DFT results

formula  symmetry  case  experiment  functional  remark  result
indium gallium aluminum antimonide In2GaAl3Sb6  P3m1  -  -  PBEsol  -  softest optical mode frequency at q = 0 (negative if unstable) 25.40 cm⁻¹; directionally averaged lattice thermal conductivity κL at 300 K 9.807 W m-1 K-1; κL (⊥ c, 300 K) 11.73 W m-1 K-1; Tr(κL)/3 at 300 K with zero isotopic mass variance 9.911 W m-1 K-1
Ta-Mo-Co compound Ta5Mo4Co  P4/mmm  -  -  r2SCAN  -  ρ_calc 13.8 g/cm3
barium calcium germanide BaCaGe  Pnma  -  -  r2SCAN with spin–orbit coupling  The undoped crystal's own electrons and holes change the coefficient by 10 μV/K or more up to 10¹⁹ per cm³ at 600 K and up to 10²⁰ at 900 K, and the second set's often at heavier doping and lower temperature too. Those values, of which some even have their sign reversed, hang on the gap, and on giving electrons and holes the same relaxation time. r2SCAN usually makes a gap too narrow. HSE06 gives these bands a gap of 0.68 eV  undoped thermopower at 300 K with ∇T along c -658 μV/K; undoped thermopower at 600 K with ∇T along c -375 μV/K; undoped thermopower at 900 K with ∇T along c -275 μV/K
Ag22Cd14Zn8S9  P-4m2  -  -  r2SCAN  -  magnetization M 0.00 μB/atom
osmium sesquisilicide  Pbcn  v_Si, defect on 8d at 0.07, 0.2, 0.94, under the growth conditions where it forms most easily  -  r2SCAN with HSE06 band edges  -  ΔEf(q = -4) with the Fermi energy at the VBM 5.51 eV
potassium europium vanadium selenide KEuVSe4  P21/m  -  -  r2SCAN+rVV10  -  electron occupation of the 3p subshell per potassium atom 6.0; mean energy of the filled potassium 3p states measured from the valence band edge -14.29 eV; electron occupation of the 5d subshell per europium atom 1.5; electron occupation of the 4f subshell per europium atom 6.8; mean energy of the filled europium 4f states measured from the valence band edge -0.18 eV; electron occupation of the 3d subshell per vanadium atom 3.8
La-In-Ga compound La6InGa2  P-62m  -  -  PET-OMat-S (machine-learned potential)  -  ΔHf -0.39 eV atom⁻¹
barium manganese ruthenium phosphide BaMnRuP2  P4/nmm  -  -  r2SCAN  -  magnetization M 0.00 μB/atom
Sr-La-Al compound Sr3LaAl8  P3m1  -  -  r2SCAN  -  interband ε2 at 0.5 eV 88; interband ε2 at 0.75 eV 61; interband ε2 at 1 eV 32; interband ε2 at 1.25 eV 25; interband ε2 at 1.5 eV 24; interband ε2 at 2 eV 19
baddeleyite-type titanium(IV) oxide  -  -  TiO2 (anatase, I41/amd): electron mass = 1 m_e (approximate)  r2SCAN  -  effective mass mn* for electrons 5° away from the a axis 2.5 mₑ; electron effective mass along b 3.4 mₑ; electron effective mass at 5° from the normal to the ab plane 9.9 mₑ
strontium gold silicide SrAuSi  P-6m2  -  -  r2SCAN  metallic, and in good metals electrons carry most of the heat  Wiedemann–Franz estimate of κe at T = 300 K 33 W m-1 K-1; bulk/shear modulus ratio 2.15; longitudinal speed of sound 3.95 km/s; speed of sound (transverse waves) 2.12 km/s; average speed of sound 2.36 km/s; Debye temperature TD 242 K; minimum lattice thermal conductivity 0.54 W m-1 K-1
scandium cobalt silicide Sc3Co2Si3  Cmcm  -  -  r2SCAN  -  Sc 3d partial density of states at the Fermi level per eV per Sc atom 0.42; Co 3d partial density of states at the Fermi level per eV per Co atom 0.58; Si 3p partial density of states at the Fermi level per eV per Si atom 0.17
Li-Zn-Ga-Pb compound LiZn2GaPb  I-4m2  -  -  r2SCAN  -  ΔHf 0.06 eV atom⁻¹
FeNi2Ga3  P4/mmm  -  -  r2SCAN  -  ε′(633 nm) -0.71; ε2 at 633 nm 17
Mg-Ni-Rh-In compound Mg3NiRh2In3  P-62m  -  -  r2SCAN  -  product of resistivity and electron mean free path along the least favourable axis 18.4 ×10⁻¹⁶ Ω m²
glassy In11.7Zn11.3Sn10.5Ge5.5O60.9  -  -  -  r2SCAN+rVV10  a learned potential made the glass; this method failed its lab check; its conductivities tend to be low  thermal conductivity at 300 K from Allen-Feldman theory 0.747 W m-1 K-1; thermal diffusivity at 300 K 0.298 mm²/s
SrV7O12  C2/m  -  -  r2SCAN+U  has imaginary modes; may be too low, without LO-TO splitting  highest phonon frequency ω_max 624 cm⁻¹
Hf2MnN  Cmcm  -  -  optB86b-vdW  -  magnetization M 0.85 μB/atom
cubic MgSe(100) covered by cubic Rb2O(100)  -  -  -  r2SCAN+rVV10 with HSE06 band edges  -  valence band offset ΔEv (positive if lower in MgSe) 2.08 eV; conduction band offset ΔEc (positive if lower in MgSe) 2.29 eV
Ba2ErCl7  P21/c  (102) surface, ending in 2 Cl over Cl, from the bulk band edges  -  HSE06  4f levels left out  surface ionization potential 8.22 eV
potassium silver uranium sulfide K2Ag2US4  C2/m  -  -  r2SCAN shifted to the HSE06 gap  -  calculated E_onset − Eg 0.46 eV; absorption threshold for vertical transitions at α = 10 μm⁻¹ 3.26 eV; linear absorption coefficient (direct transitions, 589 nm) 0.00 per μm; ideal solar conversion efficiency of a 0.5 micron thick PV cell without phonon-assisted absorption 7.5 %
crystalline Ag3Ir on amorphous ZrO2 with 2 O/nm² between them  -  -  -  r2SCAN with HSE06 band edges  a learned potential made the glass; doubtful  hole barrier height 2.644 eV
cesium tetrafluoroantimonate  Pbam  -  -  r2SCAN  -  calculated lowest direct energy gap with spin–orbit effects 5.04 eV
Cu-Au compound CuAu2  I4/mmm  -  -  r2SCAN  -  11 component of the elastic stiffness tensor in Voigt notation 197 GPa; 12 component of the elastic stiffness tensor in Voigt notation 133 GPa; 13 component of the elastic stiffness tensor in Voigt notation 143 GPa; 33 component of the elastic stiffness tensor in Voigt notation 159 GPa; 44 component of the elastic stiffness tensor in Voigt notation 38.8 GPa; 66 component of the elastic stiffness tensor in Voigt notation 26.3 GPa
glassy Si20.4Mg12.7Al5.4O61.5  -  -  -  r2SCAN  a learned potential made the glass  calculated band gap Eg including band-tail states 4.242 eV
SrHOI  P63mc  -2% isotropic strain within the (0001) plane  -  PBEsol  -  softest optical mode frequency at q = 0 (negative if unstable) 28.03 cm⁻¹; average high-frequency dielectric constant 3.701; direction-averaged n(0) 1.924; double refraction (ne − no) -0.025
substitutional S on the C site at the Mo(110)/4H-SiC(0001) interface  -  1.22×10¹⁴ cm⁻²  -  HSE06  the cell has a built-in field; a lone dopant may differ; an idealized interface; the same calculation in r2SCAN failed its lab check on Si and Ge  n-type Schottky barrier ΦBn 1.70 eV; barrier height for hole injection from the contact 1.44 eV
GaCrF4  C2/c  -  -  r2SCAN+U  -  energy above the convex hull 95 meV atom⁻¹; ρ_calc 4.08 g/cm3
Ta-Pb compound Ta2Pb  Cmcm  -  -  PBEsol  -  softest optical mode frequency at q = 0 (negative if unstable) 62.18 cm⁻¹
Fe3Cr3SiAs2  P-62m  -  -  r2SCAN  -  11 component of the elastic stiffness tensor in Voigt notation 229 GPa; 12 component of the elastic stiffness tensor in Voigt notation 76.6 GPa; 13 component of the elastic stiffness tensor in Voigt notation 86.7 GPa; 33 component of the elastic stiffness tensor in Voigt notation 148 GPa; 44 component of the elastic stiffness tensor in Voigt notation 86.3 GPa
Y5Cu2Te  I4/mcm  -  -  r2SCAN  -  CIE L* 76; a* -4; yellowness (b*) 9; C* 10
Cu2Al  I4/mmm  (110) surface  -  r2SCAN  -  E_surf 1.28 J m-2